With r2SCAN meta-GGA, we obtain for Li11Ir7Pt4Ga22 [R-3m] a cell volume V (hexagonal axes, Z = 3) of 1856 Å³ and a volume per atom of 14.06 Å³.
With DFT-LDA, we obtain for CdRh2O4 [Fd-3m] a cell volume V of 656.0 Å³, a number of atoms in the cell of 56 and a volume per atom of 11.71 Å³.